Formula; Symmetry; Theory; Long-wavelength refractive index; ε_inf; Index of refraction at 589 nm; Zero-frequency electronic birefringence Δn(0); Birefringence at a wavelength of 589 nm; Direct absorption onset at α = 1 μm⁻¹ [eV]
rhombohedral Pb2CdUS6; R3, no. 146; r2SCAN+rVV10 shifted to the HSE06 gap; 2.91; 8.46; 3.52; 0.122; 0.199; 2.01